First-principles data

Q: What does PBEsol, with HSE06's band energies give for tetragonal Ag1 Al3 As2 Te2 (space group P$\bar{4}$m2) (remark: not converged)?
A: The hole transport relaxation time τ$_{h}$ is 17 fs and the μ(m*$_{DOS}$/m$_{0}$)^(3/2) for holes is 56 cm² V⁻¹ s⁻¹.